DFT results

Lithium replacing zinc in ordered Cd0.5Zn0.5Te (P-4m2) (in the growth regime where the defect forms most readily) was studied in r²SCAN+rVV10 with HSE06 band edges, where its defect formation energy at mid-gap equals -0.04 eV.
V2Fe3P6O24Te (P1) was studied in r²SCAN+U, where its convex hull distance ΔE_hull equals 77 meV atom⁻¹, its crystal density equals 3.68 g/cm^3 and its formation energy E_f calculated with spin–orbit coupling (SOC) equals -2.190 eV/atom.
Within DFT (r2SCAN), Li2Na2B2O5 (Cmcm) is found to have an average QTAIM charge of Na of 0.88 e, an average QTAIM charge of Li of 0.89 e, an average QTAIM charge of B of 2.40 e and an average QTAIM charge of O of -1.67 e.
Nd2Ge3O9 (P-1) was studied in r²SCAN, without spin-orbit coupling, at 300 K, where its conduction-band density of states effective mass equals 0.44 m_0 and its valence-band DOS effective mass equals 3.71 m_0.
ScEu2SbO6 (Fm-3m) was studied in DFT (r2SCAN), where its absolute difference between majority- and minority-spin VBM energies equals 3.87 eV and its opposite-spin conduction band edge above the CBM equals 0.01 eV.
PdCu8 intermetallic (I4/mmm) (+2.4% uniaxial deformation along [001]) was studied in DFT (PBEsol) (remark: doubtful: the k-mesh, or the interpolation on it, may be too coarse), where its mean density of states in a window of roughly ±0.2 eV centred on EF equals 0.284 states/eV per atom.
A nitrogen vacancy defect in CaCN2 (R-3m) was studied in r²SCAN with HSE06 band edges, where its number of unpaired electrons (q = +1) equals 0.00, its number of unpaired electrons (q = 0) equals 1 and its number of unpaired electrons (q = -1) equals 2.
Within DFT (r2SCAN), Li3Fr2IBr4 (Cm) (remark: doubtful) is found to have a hole effective mass (harmonic mean over directions) of 1.394 m_0.
titanium tantalum selenide (TiTa3Se6) (P6_322) was studied in DFT (r2SCAN), where its crystal density equals 8.60 g/cm^3.
Within r²SCAN+rVV10, mercury niobium chloride (Hg2NbCl5) (I4mm) is found to have a g(EF) of 0.23 per eV per atom.
thallium iron iridium oxide (TlFeIrO6) (P312) was studied in r²SCAN+U, where its DOS effective mass md* of the conduction band equals 1.9 m_0, its effective DOS Nc (T = 300 K) equals 6.4e+19 cm⁻³, its ΔE to next CB (same spin) equals 0.23 eV, its valence-band hole effective mass equals 2.5 m_0, its density of states effective mass of holes equals 2.2 m_0 and its effective valence band density of states (300 K) equals 8.3e+19 cm⁻³.
Within DFT (r2SCAN), PbGe3C2 (P3m1) (-0.75% equibiaxial strain in (11-20)) is found to have a perpendicular strain ε⊥ along the (11-20) normal of 0.431 %.
strontium platinum bromide (SrPtBr6) (C2/c) was studied in hybrid DFT (HSE06), where its calculated electronic band gap equals 2.36 eV.
Within r²SCAN+rVV10, C24H30Cl2N2O6 (P-1) is found to have a modulus of the chlorine nuclear quadrupole coupling e²Qq/h of 68.6 MHz and a Cl NQR frequency ν_NQR (highest line) of 34.4 MHz.
Within DFT (r2SCAN), Y2AuGa intermetallic (P4/mmm) is found to have a Fermi-level DOS including spin-orbit effects of 0.48 per eV per atom.
Within DFT (r2SCAN), ordered GaTa0.5Nb0.5O4 (P2) is found to have a calculated electronic band gap of 3.75 eV.
Within DFT (r2SCAN), zirconium nickel nitride (Zr3NiN) (Cmcm) is found to have a ħω_ph at 50% of cumulative ρ(77 K) of 18 meV.
Sr3Cu9Ga2 intermetallic (Immm) was studied in DFT (r2SCAN), where its bare intraband plasma frequency ħω_p equals 4.33 eV, its minimum Drude plasma frequency over polarization directions equals 2.44 eV, its lowest plasmon excitation energy equals 10.96 eV, its −ε1/ε2 at 633 nm equals 0.82, its solar-weighted absorptance of an optically thick sample equals 34 % and its fraction of daylight transmitted by a 10-nm-thick film equals 40 %.
In2Se5 (I4/m) (at 600 K) was studied in r²SCAN+rVV10, where its frequency at 50% cumulative lattice thermal conductivity for 100 nm grains equals 36 cm⁻¹ and its frequency at 90% cumulative lattice thermal conductivity for 100 nm grains equals 94 cm⁻¹.
the tetragonal TaP(001)/trigonal SiO2(01-11) interface was studied in r²SCAN+rVV10, where its shortest interatomic distance across the interface equals 2.20 angstrom and its interface dipole barrier equals 0.801 eV.
Within DFT (r2SCAN), Pd9PtSn2 (P4/mmm) is found to have a bare intraband plasma frequency ħω_p of 3.30 eV, a minimum Drude plasma frequency over polarization directions of 2.90 eV, a −ε1/ε2 at 633 nm of 0.41, a solar-weighted absorptance of an optically thick sample of 34 %, a fraction of daylight transmitted by a 10-nm-thick film of 22 % and a width of the energy range where the principal components of Re ε differ in sign of 0.00 eV.
HfTi5 intermetallic (P-62m) was studied in DFT (r2SCAN), where its average QTAIM charge of Hf equals -0.91 e.
Within DFT (r2SCAN), A15 PtV3 (remark: metallic, and in good metals electrons carry most of the heat) is found to have a Pugh's ratio B/G of 1.88, a vl of 5.88 km s⁻¹, a transverse acoustic velocity of 3.28 km s⁻¹, an average speed of sound of 3.65 km s⁻¹, a Debye characteristic temperature of 453 K and a minimum lattice thermal conductivity of 1.2 W/m·K.
strontium yttrium nickel silicide (SrYNi2Si4) (Amm2) was studied in DFT (r2SCAN), where its ⟨V_Bader⟩(Sr) equals 16.5 Å³, its ⟨V_Bader⟩(Y) equals 15.1 Å³, its ⟨V_Bader⟩(Ni) equals 15.4 Å³ and its ⟨V_Bader⟩(Si) equals 18.7 Å³.
Ag2GeTe2Se (Cmc2_1) was studied in r²SCAN+rVV10, where its upper bound to the double-well depth of the polar distortion equals 8.8 meV atom⁻¹ and its E_nonpolar − E_polar equals 8.8 meV atom⁻¹.
PdNi3Zr2HfAs4 (Pm) was studied in hybrid DFT (HSE06), where its calculated Eg (with SOC) equals 0.00 eV.
Mg6Rh2Ag intermetallic (P-3m1) was studied in DFT (r2SCAN), where its imaginary part of the interband dielectric function at 3 eV equals 13 and its imaginary part of the interband dielectric function at 5 eV equals 4.5.
RhPt2Al3 intermetallic (P4/mmm) was studied in DFT (r2SCAN), where its real part of the dielectric function at 633 nm equals -4.6 and its imaginary part of the dielectric function at 633 nm equals 7.6.
Within DFT (r2SCAN), ScZr3Ir4 intermetallic (Pmmm) is found to have a calculated electronic band gap of 0.00 eV.
zirconium platinum phosphide (Zr3PtP) (Cmcm) was studied in DFT (r2SCAN) (remark: metallic, and in good metals electrons carry most of the heat), where its Pugh's ratio B/G equals 2.32, its vl equals 5.14 km s⁻¹, its transverse acoustic velocity equals 2.69 km s⁻¹, its average speed of sound equals 3.01 km s⁻¹, its Debye characteristic temperature equals 328 K and its minimum lattice thermal conductivity equals 0.79 W/m·K.
Within r²SCAN+rVV10, amorphous zinc silicon indium oxide (Zn0.49Si0.3In0.21O1.405) (remark: a learned potential made the glass) is found to have a specific heat capacity in the harmonic approximation at 500 K of 0.596 J/g·K and a specific heat capacity in the harmonic approximation at 600 K of 0.620 J/g·K.
Fluorine replacing oxygen in cubic spinel In2ZnO4 (in the growth regime where the defect forms most readily) was studied in r²SCAN with HSE06 band edges, where its formation energy at the VBM for charge state +1 equals -2.78 eV and its formation energy at the VBM for charge state 0 equals 0.14 eV.